crystal  space group  system  functional  result
AgInTeS  Cc  Sn on In's site  r²SCAN+rVV10 with HSE06 band edges  (+/0) CTL above the VBM 1.02 eV; donor ionization energy (+/0) 0.13 eV; acceptor ionization energy (0/-) 1.10 eV; (0/-) CTL below the CBM 0.05 eV
YbHf(PO4)2  C2/m  -  DFT (r2SCAN)  m_e* at 3° from c 0.79 m₀; effective mass of electrons along the crystallographic b axis 1.0 m₀; effective mass of conduction electrons along a direction inclined 3° to the reciprocal lattice vector a* 2.5 m₀